First-principles data

crystal & space group & system & expt. & method & remark & result \\
\hline
Cs2SnCl5Br & I4mm & on the lattice of Cs2GeCl5Br & - & r2SCAN & - & C33 22.35 GPa; C44 10.57 GPa; Poisson's ratio (Voigt–Reuss–Hill average) 0.280; longitudinal sound speed in the polycrystalline material 2.648 km s⁻¹; isotropic aggregate VS 1.464 km s⁻¹; Debye temperature from elastic constants 153.9 K \\
wolframite-type MnWO4 & - & - & - & PBE & - & C33 250 GPa; C44 56.7 GPa; C66 26.9 GPa \\
CsKNaP & P-3m1 & - & - & PBEsol & - & C33 6.85 GPa; C44 9.59 GPa; Poisson's ratio (Voigt–Reuss–Hill average) 0.210; longitudinal sound speed in the polycrystalline material 2.715 km s⁻¹; isotropic aggregate VS 1.644 km s⁻¹; Debye temperature from elastic constants 167.2 K \\
Sc2Ru3Sn & P-3m1 & - & - & PBEsol & - & C33 300.1 GPa; C44 79.81 GPa; Poisson's ratio (Voigt–Reuss–Hill average) 0.306; longitudinal sound speed in the polycrystalline material 5.632 km s⁻¹; isotropic aggregate VS 2.977 km s⁻¹; Debye temperature from elastic constants 394.0 K \\
CsCl-type TlBr & Pm-3m & - & C44 = 7.54 GPa (single crystal) & rVV10 & - & C33 43.5 GPa; C44 9.6 GPa; C66 9.6 GPa \\
ZrAgSn & P63mc & - & - & PBEsol & - & C33 145.1 GPa; C44 57.99 GPa; intraband plasma frequency ωp (isotropic average) 2.769 eV; basal-plane Drude plasma energy ħω_p 1.789 eV; Drude plasma energy ħω_p along the c axis 4.076 eV; direction-averaged ρλ 26.96 10⁻¹⁶ Ω m² \\
ScZrNi4Al2 & P-6m2 & - & - & PBEsol & - & C33 208.5 GPa; C44 53.05 GPa; Poisson's ratio (Voigt–Reuss–Hill average) 0.332; longitudinal sound speed in the polycrystalline material 5.938 km s⁻¹; isotropic aggregate VS 2.977 km s⁻¹; Debye temperature from elastic constants 410.6 K \\
MgZnRh2N2 & P4/mmm & - & - & HSE06 & - & C33 616.1 GPa; C44 54.02 GPa; Poisson's ratio (Voigt–Reuss–Hill average) 0.326; longitudinal sound speed in the polycrystalline material 5.779 km s⁻¹; isotropic aggregate VS 2.937 km s⁻¹; Debye temperature from elastic constants 428.9 K \\
Hf2Zr3MoN6 & P-62m & - & - & PBEsol & - & C33 557.4 GPa; C44 117.2 GPa; Poisson's ratio (Voigt–Reuss–Hill average) 0.269; longitudinal sound speed in the polycrystalline material 6.976 km s⁻¹; isotropic aggregate VS 3.925 km s⁻¹; Debye temperature from elastic constants 579.6 K \\
gamma-GeSe & P63mc & - & - & BEEF-vdW & doubtful: it relaxed to a cell whose proportions differ from the given one's by over 8% & C33 14.14 GPa; C44 3.62 GPa; Poisson's ratio (Voigt–Reuss–Hill average) 0.258 \\
Mg4IrAgSn2 & P-6m2 & - & - & PBEsol & - & C33 134.8 GPa; C44 31.52 GPa; Poisson's ratio (Voigt–Reuss–Hill average) 0.313; longitudinal sound speed in the polycrystalline material 4.336 km s⁻¹; isotropic aggregate VS 2.260 km s⁻¹; Debye temperature from elastic constants 277.8 K \\
PbFeO(BO3) & Pnma & - & - & HSEsol & - & C33 116 GPa; C44 72.5 GPa; C66 51.6 GPa \\
hcp Tc & - & - & - & vdW-DF2 & - & C33 456 GPa; C44 102 GPa; C66 114 GPa \\
TlScF6 & R-3 & - & - & PBEsol & - & C33 43.27 GPa; C44 28.16 GPa; Poisson's ratio (Voigt–Reuss–Hill average) -0.135; longitudinal sound speed in the polycrystalline material 2.402 km s⁻¹; isotropic aggregate VS 1.797 km s⁻¹; Debye temperature from elastic constants 228.2 K \\
ScAl3N4 & R3m & - & - & r2SCAN & - & C33 419.1 GPa; C44 21.84 GPa; Poisson's ratio (Voigt–Reuss–Hill average) 0.352 \\
Ru3ZnGa2 & P4/mmm & - & - & HSE06 & - & C33 268.6 GPa; C44 133.2 GPa; Poisson's ratio (Voigt–Reuss–Hill average) 0.330; longitudinal sound speed in the polycrystalline material 5.558 km s⁻¹; isotropic aggregate VS 2.803 km s⁻¹; Debye temperature from elastic constants 393.5 K \\
HfGeO4 & I41/a & - & - & BEEF-vdW & - & C33 290 GPa; C44 72.5 GPa; C66 105 GPa \\
Ba4Zn & I4/m & - & - & PBEsol & - & C33 29.34 GPa; C44 9.22 GPa; Poisson's ratio (Voigt–Reuss–Hill average) 0.234; longitudinal sound speed in the polycrystalline material 2.253 km s⁻¹; isotropic aggregate VS 1.327 km s⁻¹; Debye temperature from elastic constants 122.1 K \\
Cd3BN3 & P4/mmm & - & - & PBEsol & - & C33 175.0 GPa; C44 20.70 GPa; Poisson's ratio (Voigt–Reuss–Hill average) 0.378; longitudinal sound speed in the polycrystalline material 4.788 km s⁻¹; isotropic aggregate VS 2.119 km s⁻¹; Debye temperature from elastic constants 300.6 K \\
Zr3PdPtNiAl3 & P-6 & - & - & PBEsol & - & C33 193.8 GPa; C44 95.55 GPa; Poisson's ratio (Voigt–Reuss–Hill average) 0.303; longitudinal sound speed in the polycrystalline material 5.627 km s⁻¹; isotropic aggregate VS 2.990 km s⁻¹; Debye temperature from elastic constants 388.6 K \\
ZrHfNbN3 & P3m1 & - & - & HSE06 & - & C33 470.4 GPa; C44 222.7 GPa; Poisson's ratio (Voigt–Reuss–Hill average) 0.254; longitudinal sound speed in the polycrystalline material 7.283 km s⁻¹; isotropic aggregate VS 4.180 km s⁻¹; Debye temperature from elastic constants 616.0 K \\
WPd8 & I4/mmm & on the lattice of WRu8 & - & PBEsol & - & C33 397.6 GPa; C44 153.8 GPa; Poisson's ratio (Voigt–Reuss–Hill average) 0.347; longitudinal sound speed in the polycrystalline material 5.686 km s⁻¹; isotropic aggregate VS 2.755 km s⁻¹; Debye temperature from elastic constants 385.9 K \\
YZrIn & P63/mmc & - & - & PBEsol & - & C33 165.0 GPa; C44 37.86 GPa; intraband plasma frequency ωp (isotropic average) 3.525 eV; basal-plane Drude plasma energy ħω_p 2.487 eV; Drude plasma energy ħω_p along the c axis 4.991 eV; direction-averaged ρλ 11.75 10⁻¹⁶ Ω m² \\
HfNi6Sn & P-6m2 & - & - & PBEsol & - & C33 345.3 GPa; C44 59.26 GPa; Poisson's ratio (Voigt–Reuss–Hill average) 0.338; longitudinal sound speed in the polycrystalline material 5.186 km s⁻¹; isotropic aggregate VS 2.567 km s⁻¹; Debye temperature from elastic constants 370.4 K \\
NbAsO5 & P4/nmm & - & - & r2SCAN & - & C33 116.9 GPa; C44 44.67 GPa; Poisson's ratio (Voigt–Reuss–Hill average) 0.280; longitudinal sound speed in the polycrystalline material 6.288 km s⁻¹; isotropic aggregate VS 3.479 km s⁻¹; Debye temperature from elastic constants 490.3 K \\
CdSb & Pbca & - & - & r²SCAN+rVV10 & - & C33 78.4 GPa; C44 14.3 GPa; C66 24.0 GPa \\
halite (NaCl) & - & - & C44 = 12.6 GPa (rock-salt, single crystal, 293 K), C66 = 12.8 GPa (single crystal) & r2SCAN & - & C33 59.7 GPa; C44 13.7 GPa; C66 13.7 GPa \\
NaCrSi2O6 & C2/c & - & - & PBEsol & - & C33 272 GPa; C44 64.9 GPa; C66 96.1 GPa \\
Zr2PtS4Se2 & P3m1 & - & - & rVV10 & - & C33 41.35 GPa; C44 12.60 GPa; Poisson's ratio (Voigt–Reuss–Hill average) 0.242 \\
WZrS2Se2 & P3m1 & - & - & rVV10 & - & C33 52.75 GPa; C44 7.28 GPa; Poisson's ratio (Voigt–Reuss–Hill average) 0.310 \\
Ta3MnRu2 & P4/mmm & - & - & PBEsol & - & C33 362.1 GPa; C44 81.85 GPa; Poisson's ratio (Voigt–Reuss–Hill average) 0.343; longitudinal sound speed in the polycrystalline material 5.123 km s⁻¹; isotropic aggregate VS 2.503 km s⁻¹; Debye temperature from elastic constants 339.8 K \\
Pt2Pd3 & I4/mmm & - & - & PBEsol & - & C33 288.9 GPa; C44 82.31 GPa; Poisson's ratio (Voigt–Reuss–Hill average) 0.377; longitudinal sound speed in the polycrystalline material 4.498 km s⁻¹; isotropic aggregate VS 2.000 km s⁻¹; Debye temperature from elastic constants 274.3 K \\